Within perturbation theory (r2SCAN), chalcopyrite copper gallium ditelluride is found to have a clamped-ion permittivity ε∞ used for AMSET transport calculations of 11.6. Na2ZnSiO4 (sodium zinc orthosilicate) in Pc, monoclinic was studied in perturbation theory (r2SCAN), where its clamped-ion permittivity ε∞ used for AMSET transport calculations equals 2.6. Zn4SeS3 in Pmm2 (temperature: 600, bands: hse06, carriers: holes, doping: 19) was studied in perturbation theory (r2SCAN), where its clamped-ion permittivity ε∞ used for AMSET transport calculations equals 5.7. Within perturbation theory (r2SCAN), HgTe5 in P3221, trigonal (temperature: 300, bands: hse06, carriers: electrons, doping: 19) is found to have a clamped-ion permittivity ε∞ used for AMSET transport calculations of 23.2. Within perturbation theory (r2SCAN), MgIn2SnO6 in R3 (temperature: 300, bands: hse06, carriers: electrons, doping: 19) is found to have a clamped-ion permittivity ε∞ used for AMSET transport calculations of 4.0. Within perturbation theory (r2SCAN), Ni3Hf3Sb4 in I-43d, cubic is found to have a clamped-ion permittivity ε∞ used for AMSET transport calculations of 28.1. Within perturbation theory (r2SCAN), Rb2SnP2 in Ibam is found to have a clamped-ion permittivity ε∞ used for AMSET transport calculations of 5.2. beta-bismuth orthoarsenate was studied in perturbation theory (r2SCAN), where its clamped-ion permittivity ε∞ used for AMSET transport calculations equals 5.0. Within perturbation theory (r2SCAN), ZnCd2Hg2Te5 in I-4m2, tetragonal is found to have a clamped-ion permittivity ε∞ used for AMSET transport calculations of 10.0.